Simulation summary

We ran DFT-r2SCAN on Pt<sub>5</sub>Sn (#189) and found that its magnetic moment is 0.00 μB/formula unit.
When Mg<sub>2</sub>FeRh<sub>5</sub>B<sub>2</sub> (#127) is calculated with DFT-r2SCAN, the magnetic moment is 0.00 μB/formula unit.
When TlNi3O6 (C2/m) is calculated with DFT-r2SCAN, the magnetic moment is 0.00 μB/formula unit.
When BaZn<sub>2</sub>(PO<sub>4</sub>)<sub>2</sub> (#150) is calculated with DFT-r2SCAN, the magnetic moment is 0.00 μB/formula unit.
We ran DFT-PBEsol on Ni3InC (Pm-3m) and found that its magnetic moment is 0.00 μB/formula unit.
When RbScS2 (R-3m) is calculated with DFT-PBE, the magnetic moment is 0.00 μB/formula unit.
When Pr<sub>4</sub>SbSe<sub>3</sub> (#65) is calculated with r²SCAN+rVV10 (remark: 4f moments left out), the magnetic moment is 0.00 μB/formula unit.
When Fe<sub>5</sub>Co<sub>2</sub>Pt<sub>2</sub>Pd (#123) is calculated with DFT (LDA) (remark: another spin order may be lower), the magnetic moment is 11.84 μB/formula unit.
We ran MS-B86bl on CaMnF<sub>6</sub> (#225) (remark: other calculations of this phase find no net moment) and found that its magnetic moment is 3.00 μB/formula unit.
We ran r²SCAN+rVV10 on CsK<sub>2</sub>OI (#63) and found that its magnetic moment is 0.00 μB/formula unit.
We ran DFT-r2SCAN on FeCo<sub>4</sub>Ir (#187) (remark: the magnetic order is undecided) and found that its magnetic moment is 0.00 μB/formula unit.
We ran DFT-PBEsol on Ti₃AuN (Cmcm, #63) and found that its magnetic moment is 0.00 μB/formula unit.
We ran r²SCAN+rVV10 on CsCaFeTe<sub>3</sub> (#63) and found that its magnetic moment is 0.00 μB/formula unit.
When NiWN<sub>2</sub> (#194) is calculated with DFT-r2SCAN, the magnetic moment is 0.00 μB/formula unit.
We ran r²SCAN+D4 on AlSbI<sub>5</sub> (#5) and found that its magnetic moment is 0.00 μB/formula unit.
We ran DFT-r2SCAN on LaCrAsO (#129) and found that its magnetic moment is 0.00 μB/formula unit.
We ran DFT-PBEsol on Sr<sub>2</sub>CuAgF<sub>8</sub> (#69) (remark: doubtful: two programs disagree under PBEsol; another spin order may be lower) and found that its magnetic moment is 2.00 μB/formula unit.
We ran DFT-r2SCAN on BaCr<sub>2</sub>S<sub>5</sub> (#227) and found that its magnetic moment is 4.0 μB/formula unit.
When WIrTiAl (#216) is calculated with DFT-r2SCAN (remark: another spin order may be lower), the magnetic moment is 1.79 μB/formula unit.
We ran DFT-r2SCAN on Ca3Ni9Zn4In2 (Amm2) and found that its magnetic moment is 0.00 μB/formula unit.
We ran DFT-r2SCAN on KGeSb (#186) and found that its magnetic moment is 0.00 μB/formula unit.
When Ba<sub>2</sub>MgCd<sub>3</sub>Bi<sub>4</sub> (#129) is calculated with r²SCAN+rVV10, the magnetic moment is 0.00 μB/formula unit.
When SrGa<sub>2</sub>(SeO<sub>3</sub>)<sub>4</sub> (#2) is calculated with DFT-r2SCAN, the magnetic moment is 0.00 μB/formula unit.
When Ni<sub>5</sub>O<sub>8</sub> (#12) is calculated with vdW-DF2 (remark: not the ground state), the magnetic moment is 3.73 μB/formula unit.
We ran DFT-r2SCAN on BaCuBe<sub>2</sub>F<sub>8</sub> (#12) and found that its magnetic moment is 1.00 μB/formula unit.
When HgXe<sub>3</sub> (#194) is calculated with r²SCAN+D4, the magnetic moment is 0.00 μB/formula unit.
When PdAg<sub>2</sub>Ga<sub>6</sub> (#164) is calculated with DFT-r2SCAN, the magnetic moment is 0.00 μB/formula unit.
When Ba<sub>2</sub>CaF<sub>6</sub> (#164) is calculated with DFT-r2SCAN, the magnetic moment is 0.00 μB/formula unit.
We ran DFT-r2SCAN on hR24-tungsten triboride (#166) and found that its magnetic moment is 0.00 μB/formula unit.
We ran HSE03 on gamma-dicobalt silicate and found that its magnetic moment is 6.00 μB/formula unit.
We ran DFT-r2SCAN on titanium monoboride (#62) and found that its magnetic moment is 0.00 μB/formula unit.
We ran DFT-HSE06 on C3A (#148) and found that its magnetic moment is 0.00 μB/formula unit.